Calculated properties

With r2SCAN+rVV10, we obtain for a random substitutional alloy of W(S0.7435O0.2565)2 [No. 160] a mixing energy of 47.0 meV/atom, an interaction parameter of 0.370 eV per shared site, a density of 7.75 g/cm³ and a volume above Vegard's law of 5.9 %.
Calculations on zinc blende CdSe [No. 216] with r2SCAN meta-GGA yield a rms displacement along one axis (Se, 0 K) of 4.7 pm, a rms displacement along one axis (Se, 300 K) of 14.8 pm, a rms displacement along one axis (Cd, 0 K) of 4.9 pm and a rms displacement along one axis (Cd, 300 K) of 16.4 pm.
Calculations on V_Si-mediated Ge_Si diffusion in Si (neutral charge state) with HSE06 hybrid DFT yield a migration barrier (in all three dimensions) of 0.60 eV and a top of the highest hop in which the guest moves of 0.40 eV.
With PBE0, we obtain for ilmenite-type ZnSiO3 [R-3] a band gap by PBE0 of 6.70 eV.
Calculations on Ta2Rh2GaSb [I-42d] with r2SCAN meta-GGA (remark: signs depend on the cell's orientation) yield a piezoelectric strain coefficient (d14) of 3.5 pC/N and a piezoelectric strain coefficient (d36) of 3.9 pC/N.
Calculations on monoclinic Al6Fe2HfOsTi2 [No. 8] with r2SCAN meta-GGA yield a density of 7.241 g/cm³, a mean distance to the nearest neighbour of 2.583 Å, a lattice constant a of 14.27 Å, a lattice constant b of 4.297 Å, a lattice constant c of 6.103 Å and a β of the conventional cell of 115.2 °.
With r2SCAN meta-GGA, we obtain for Cu2AuInS4 [I-42m] a wavelength (dip in reflectance) of 620 nm and a reflectance (dip in reflectance) of 2 %.
With r2SCAN meta-GGA, we obtain for tetragonal lithium copper oxide Li6CuO4 [No. 137] a magnetisation of 0.12 T.
Calculations on monoclinic nickel ruthenium arsenide NiRuAs6 [No. 12] with r2SCAN meta-GGA yield a quadrupole coupling size (Ru) of 21.3 MHz and a highest NQR line (Ru) of 6.26 MHz.
Calculations on the (0001) surface plane of hexagonal COZr2 [No. 194] with r2SCAN meta-GGA yield a surface energy of 1.3 J/m2.
Calculations on monoclinic intermetallic La2PdGa [No. 11] with r2SCAN meta-GGA yield a formation energy of -0.7 eV/atom.
With r2SCAN+U, we obtain for VO2 [P-1] a mean phonon frequency (V) of 309 cm-1 and a mean phonon frequency (O) of 447 cm-1.
Calculations on a V_F^0 center in tetragonal manganese fluoride MnF4 [No. 88] (site 16f at 0.03 0.36 0.8, F-rich) with r2SCAN+U yield a change of net moment of 1 μB.
With r2SCAN+rVV10, we obtain for Sr4PBr5 [C2/m] (at 300 K) a frequency below which heat is carried (50%) of 41 cm-1 and a frequency below which heat is carried (90%) of 109 cm-1.
With rev-vdW-DF2, we obtain for orthorhombic intermetallic HfNbWAl9 [No. 42] a volume of 16 Å³/atom.
Calculations on ZrTiAs2 [P63mc] with r2SCAN meta-GGA yield a plasma frequency of 2.57 eV, a rms Fermi velocity of 3.40 ×10⁵ m/s, a resistivity times mean free path of 27.4 ×10⁻¹⁶ Ω m², a lowest plasma frequency of 2.05 eV, a highest plasma frequency of 2.80 eV and a resistivity times mean free path along best axis of 24.4 ×10⁻¹⁶ Ω m².